1. V8SeS3 (I4mm): MS-PBEl (remark: doubtful: it includes the strain energy of another functional's geometry) excess enthalpy over a mechanical mixture of P4/nmm V$_{2}$Se and P4/nmm V$_{2}$S -0.986 meV per atom